TmRhGe (space group No. 62) by r2SCAN meta-GGA => bare intraband plasma frequency ħω_p 3.08 eV, unscreened plasma energy (minimum over polarisation directions) 2.57 eV, ħω of the lowest plasmon 16.47 eV, total solar absorptance of an opaque surface 50 %, visible transmittance T<sub>vis</sub> at a film thickness of 10 nm 29 %, energy width ΔE of the hyperbolic window 0.00 eV
GaZrSe (space group I4/mmm) by r2SCAN meta-GGA => bare intraband plasma frequency ħω_p 4.52 eV, unscreened plasma energy (minimum over polarisation directions) 2.39 eV, ħω of the lowest plasmon 18.59 eV, total solar absorptance of an opaque surface 52 %, visible transmittance T<sub>vis</sub> at a film thickness of 10 nm 31 %, energy width ΔE of the hyperbolic window 0.32 eV
Y<sub>6</sub>GeP<sub>2</sub>Se<sub>3</sub> (space group No. 12) by r2SCAN meta-GGA => bare intraband plasma frequency ħω_p 4.08 eV, unscreened plasma energy (minimum over polarisation directions) 3.71 eV, ħω of the lowest plasmon 16.48 eV, total solar absorptance of an opaque surface 63 %, visible transmittance T<sub>vis</sub> at a film thickness of 10 nm 55 %, energy width ΔE of the hyperbolic window 0.00 eV
MgPd<sub>2</sub>Au<sub>2</sub> (space group No. 12) by r2SCAN meta-GGA => bare intraband plasma frequency ħω_p 5.47 eV, unscreened plasma energy (minimum over polarisation directions) 4.76 eV, plasmonic quality factor −ε<sub>1</sub>/ε<sub>2</sub> at 633 nm 0.42, total solar absorptance of an opaque surface 34 %, visible transmittance T<sub>vis</sub> at a film thickness of 10 nm 30 %, energy width ΔE of the hyperbolic window 0.00 eV
CaLa<sub>2</sub>Pd<sub>9</sub> (space group No. 123) by r2SCAN meta-GGA => bare intraband plasma frequency ħω_p 4.01 eV, ħω of the lowest plasmon 0.98 eV, extent of the optically clear region above the plasmon energy 0.00 eV, total solar absorptance of an opaque surface 53 %, visible transmittance T<sub>vis</sub> at a film thickness of 10 nm 22 %, energy width ΔE of the hyperbolic window 0.00 eV
La<sub>4</sub>CTe<sub>2</sub>S (space group No. 10) by r²SCAN+rVV10 => bare intraband plasma frequency ħω_p 2.38 eV, unscreened plasma energy (minimum over polarisation directions) 1.64 eV, ħω of the lowest plasmon 13.67 eV, total solar absorptance of an opaque surface 67 %, visible transmittance T<sub>vis</sub> at a film thickness of 10 nm 66 %, energy width ΔE of the hyperbolic window 0.00 eV
Bi<sub>5</sub>Cu<sub>4</sub>S<sub>10</sub> (space group No. 12) by r2SCAN meta-GGA => bare intraband plasma frequency ħω_p 1.35 eV, unscreened plasma energy (minimum over polarisation directions) 0.47 eV, ħω of the lowest plasmon 18.77 eV, total solar absorptance of an opaque surface 64 %, visible transmittance T<sub>vis</sub> at a film thickness of 10 nm 35 %, energy width ΔE of the hyperbolic window 0.17 eV
Sr<sub>2</sub>PtZn<sub>4</sub>Ge<sub>3</sub> (space group No. 115) by r2SCAN meta-GGA => bare intraband plasma frequency ħω_p 3.98 eV, unscreened plasma energy (minimum over polarisation directions) 2.61 eV, ħω of the lowest plasmon 13.11 eV, total solar absorptance of an opaque surface 45 %, visible transmittance T<sub>vis</sub> at a film thickness of 10 nm 24 %, energy width ΔE of the hyperbolic window 0.00 eV
Zr<sub>3</sub>NiIr<sub>2</sub>Ga<sub>3</sub> (space group No. 189) by r2SCAN meta-GGA => bare intraband plasma frequency ħω_p 2.16 eV, unscreened plasma energy (minimum over polarisation directions) 0.95 eV, ħω of the lowest plasmon 15.83 eV, total solar absorptance of an opaque surface 45 %, visible transmittance T<sub>vis</sub> at a film thickness of 10 nm 21 %, energy width ΔE of the hyperbolic window 0.00 eV
Y<sub>3</sub>Pd<sub>4</sub>In<sub>4</sub> (space group No. 71) by r2SCAN meta-GGA => bare intraband plasma frequency ħω_p 3.98 eV, unscreened plasma energy (minimum over polarisation directions) 3.40 eV, ħω of the lowest plasmon 11.78 eV, plasmonic quality factor −ε<sub>1</sub>/ε<sub>2</sub> at 633 nm 0.22, total solar absorptance of an opaque surface 38 %, visible transmittance T<sub>vis</sub> at a film thickness of 10 nm 30 %
VIr<sub>2</sub>Pt (space group No. 40) by r2SCAN meta-GGA => bare intraband plasma frequency ħω_p 3.95 eV, unscreened plasma energy (minimum over polarisation directions) 3.61 eV, total solar absorptance of an opaque surface 35 %, visible transmittance T<sub>vis</sub> at a film thickness of 10 nm 7 %, energy width ΔE of the hyperbolic window 0.00 eV, average interband ε₂ between 800 and 2500 nm 54
La<sub>4</sub>SbAsTe<sub>2</sub> (space group No. 10) by r²SCAN+rVV10 => bare intraband plasma frequency ħω_p 3.45 eV, unscreened plasma energy (minimum over polarisation directions) 3.30 eV, ħω of the lowest plasmon 1.30 eV, extent of the optically clear region above the plasmon energy 0.24 eV, total solar absorptance of an opaque surface 63 %, visible transmittance T<sub>vis</sub> at a film thickness of 10 nm 55 %